Computed values

## LiCo4GaO8 (space group F-43m, cubic)
r2SCAN+U results
cell volume V (Z = 4): 510.7 Å³
volume per atom: 9.120 Å³

## NaCuHf2Se5 (space group Cmcm, orthorhombic)
r2SCAN+rVV10 results
volume of the unit cell: 826.6 Å³
number of atoms in the cell: 36

## YMg5Pd6 (space group Cmmm, orthorhombic)
r²SCAN results
unit cell volume: 403.0 Å³
number of formula units Z: 2

## Al4P3As (space group P3m1, trigonal)
rev-vdW-DF2 results
volume of the unit cell: 171.5 Å³
number of atoms in the cell: 8

## CaGaSiN3 (space group Cc)
r²SCAN results
conventional cell volume: 289.2 Å³
number of atoms in the cell: 24

## ScPO4 (space group P6_422, hexagonal)
r²SCAN results
unit cell volume (18 atoms): 320.6 Å³

## Cd3GaSb3 (space group P2_1/c, monoclinic)
r2SCAN+rVV10 results
volume of the unit cell: 812.3 Å³
number of atoms in the cell: 28

## LiZnN (space group P63/mmc)
r²SCAN results
unit cell volume (Z = 2): 65.16 Å³

## TiW2O7 (space group P2_1/c, monoclinic)
r2SCAN+U+rVV10 results
cell volume: 450.8 Å³
number of atoms in the cell: 40

## Hg3BeSe2Te2 (space group Pmm2, orthorhombic)
SOGGA results
unit cell volume (8 atoms): 222.3 Å³

## SiC3 (space group F-43m, cubic)
r²SCAN results
unit cell volume (64 atoms): 917.1 Å³

## LiIn(CO3)2 (space group R-3, rhombohedral)
HSE results
unit-cell volume (hexagonal axes, 30 atoms): 302.1 Å³

## Ta2Al3In (space group Fmmm, orthorhombic)
optB88-vdW results
cell volume V: 539.4 Å³
number of formula units Z: 4
volume per atom: 22.47 Å³

## L12 TaRh3 (space group Pm-3m)
r2SCAN+SOC results
unit cell volume (Z = 1): 57.94 Å³
volume per atom: 14.49 Å³

## proustite (Ag3AsS3)
r2SCAN+rVV10 results
conventional cell volume (hexagonal axes, 42 atoms): 877.0 Å³

## Cs2Pb2Cl5Br (space group Amm2)
AM05 results
cell volume (20 atoms): 733.9 Å³

## SnO (space group Pmn2_1, orthorhombic)
rev-vdW-DF2 results
volume of the conventional unit cell: 76.13 Å³
number of formula units Z: 2
volume per atom: 19.03 Å³

## Li2VSe2 (space group P-4m2, tetragonal)
MACE-MPA-0 (machine-learned potential) results
volume of the unit cell (Z = 1): 106.9 Å³
volume per atom: 21.37 Å³

## Ga3As2Sb (space group P31m, trigonal)
r²SCAN results
volume of the conventional unit cell (Z = 2): 296.3 Å³

## Sc3HfCo8 (space group R3m, rhombohedral)
r²SCAN results
cell volume (hexagonal axes, Z = 3): 490.0 Å³
volume per atom: 13.61 Å³

## AgAuZnSiTe4 (space group I-4, tetragonal)
GGA-PBEsol results
unit cell volume (Z = 2): 462.6 Å³

## Pt4CuAl3 (space group P3m1, trigonal)
MACE-MPA-0 (machine-learned potential) results
conventional cell volume: 118.9 Å³
number of formula units Z: 1
volume per atom: 14.86 Å³

## Ni2AlO4 (space group Fd-3m, cubic)
r²SCAN results
unit-cell volume (56 atoms): 529.8 Å³

## TaNb2Se5 (space group R3m, rhombohedral)
r2SCAN+rVV10 results
cell volume (hexagonal axes, Z = 24): 4082 Å³

## LiAg2P3S9 (space group C2/m, monoclinic)
r2SCAN+rVV10 results
volume of the unit cell (60 atoms): 1249 Å³
volume per atom: 20.81 Å³

## IrNiSb (space group P4/nmm, tetragonal)
r²SCAN results
conventional cell volume: 92.72 Å³
number of formula units Z: 2

## ZrSiO4 (space group Pmc2_1, orthorhombic)
SevenNet-0 (machine-learned potential) results
volume of the conventional unit cell: 188.9 Å³
number of formula units Z: 2

## PtPdAgIn (space group Pmmm, orthorhombic)
MACE-MPA-0 (machine-learned potential) results
unit-cell volume (4 atoms): 68.53 Å³
volume per atom: 17.13 Å³

## RbPr2CuS4 (space group Cmcm, orthorhombic)
r2SCAN+rVV10 results
unit cell volume (32 atoms): 812.2 Å³

## Zr2MnRh (space group Immm, orthorhombic)
GGA-PBEsol results
volume of the conventional unit cell (Z = 8): 523.4 Å³

## BaPbHf2O6 (space group Pmm2, orthorhombic)
SevenNet-l3i5 (machine-learned potential) results
conventional cell volume (Z = 1): 147.3 Å³
volume per atom: 14.73 Å³

## V7O13 (space group P-1, triclinic)
r2SCAN+U results
volume of the conventional unit cell: 402.8 Å³
number of atoms in the cell: 40
volume per atom: 10.07 Å³